Sr3SeO6 (space group P21/c, no. 14) by r2SCAN (remark: without LO-TO splitting) -> ω_max(Γ) 715 1/cm